HSE run on SiTeCl (space group C2/m) finished: calculated direct gap Eg^dir = 2.61 eV, calculated band gap in the presence of spin-orbit coupling = 2.13 eV, calculated minimum vertical band gap in the presence of SOC = 2.63 eV